Li₃CrSb₂ [I-42d] was studied in PBE, where its unit cell volume (24 atoms) equals 532.3 Å³.

Ge3Si5 [P3m1] was studied in Tersoff (force field), where its unit cell volume equals 167.6 Å³ and its number of atoms in the cell equals 8.

Au₅YS₄ [P-1] was studied in PBEsol, where its volume of the conventional unit cell equals 212.8 Å³ and its number of atoms in the cell equals 10.

Within r2SCAN, LiSr4Pt6AlF36 [P1] is found to have a volume of the unit cell (48 atoms) of 710.9 Å³.